Calculated properties

According to BEEF-vdW, monoclinic intermetallic Mg5Y (C2/m) has a formation enthalpy of 0.0 eV/atom.